First-principles data

GaY$_2$BSb$_4$ [No. 6] was studied in PET-MAD-S 1.6 (machine-learned potential), where its conventional cell volume equals 218.4 Å³ and its number of formula units Z equals 1.
Cs$_2$MgH$_4$ [No. 139] was studied in SevenNet-l3i5+D3(BJ) (machine-learned potential), where its conventional cell volume (Z = 2) equals 266.5 Å³.
Within r2SCAN, ScReC$_2$ [No. 194] is found to have a conventional cell volume of 85.60 Å³ and a number of formula units Z of 2.
Within PET-OMat-S+D3(BJ) (machine-learned potential), AlIn$_5$N$_6$ [No. 157] is found to have a conventional cell volume (12 atoms) of 176.5 Å³ and a volume per atom of 14.71 Å³.
Ba2LaNbO6 [P4/mmm] was studied in PBEsol, where its conventional cell volume equals 163.8 Å³ and its number of atoms in the cell equals 10.
MnB$_2$O$_4$ [No. 14] was studied in r2SCAN+U, where its conventional cell volume equals 466.5 Å³ and its number of formula units Z equals 8.
Within r2SCAN+D3(BJ)-ATM, InSbS$_3$ [No. 8] is found to have a conventional cell volume of 235.7 Å³ and a number of atoms in the cell of 10.
Within HSE06, CoAl2Cu [P4/mmm] (remark: doubtful) is found to have a conventional cell volume (Z = 1) of 49.74 Å³.